First-principles data

| formula | symmetry | functional | unit cell volume [Å³] | number of formula units Z |
|---|---|---|---|---|
| Bi$_{2}$In$_{2}$Te$_{3}$S$_{3}$ | No. 6 | HSE06+D3 | 290.8 | 1 |